DFT results

Within r²SCAN+rVV10, a-In-Zn-Ga-O (cation ratio In:Zn:Ga = 55:39:6) (remark: a learned potential made the glass) is found to have a vibrational contribution to the entropy at 300 K of 2.74 k_B per atom and a zero point energy E_ZP of 59.3 meV atom⁻¹.
Within r²SCAN+rVV10, a-HfSiTaOx (Hf:Si:Ta = 63:27:10) (remark: a learned potential made the glass) is found to have a vibrational contribution to the entropy at 300 K of 2.25 k_B per atom and a zero point energy E_ZP of 77.8 meV atom⁻¹.
Within r²SCAN+rVV10, amorphous aluminum silicon oxide (Si/(Al+Si) = 0.16) (remark: a learned potential made the glass) is found to have a vibrational contribution to the entropy at 300 K of 1.58 k_B per atom and a zero point energy E_ZP of 93.7 meV atom⁻¹.
a-LaSiZrScOx (La:Si:Zr:Sc = 49:23:16:12) was studied in r²SCAN+rVV10 (remark: a learned potential made the glass), where its vibrational contribution to the entropy at 300 K equals 2.55 k_B per atom and its zero point energy E_ZP equals 68.2 meV atom⁻¹.
amorphous As47Te53 was studied in r²SCAN+rVV10 (remark: a learned potential made the glass), where its vibrational contribution to the entropy at 300 K equals 5.53 k_B per atom and its zero point energy E_ZP equals 21.4 meV atom⁻¹.
Within r²SCAN+rVV10, a-ZrAlSiHfOx (Zr:Al:Si:Hf = 63:22:8:7) (remark: a learned potential made the glass) is found to have a vibrational contribution to the entropy at 300 K of 2.07 k_B per atom and a zero point energy E_ZP of 75.6 meV atom⁻¹.
Within r²SCAN+rVV10, a-SiBaOx (Si:Ba = 62:38) (remark: a learned potential made the glass) is found to have a vibrational contribution to the entropy at 300 K of 2.39 k_B per atom and a zero point energy E_ZP of 84.9 meV atom⁻¹.
Within r²SCAN+rVV10, amorphous Y83Si17 oxide (remark: a learned potential made the glass) is found to have a vibrational contribution to the entropy at 300 K of 2.44 k_B per atom and a zero point energy E_ZP of 67.2 meV atom⁻¹.